{"compound": "Ag2 Cu3 F8", "space_group": "#2", "method": "r2SCAN+U", "E_hull [meV/atom]": 33, "theoretical density [g cm⁻³]": 5.25}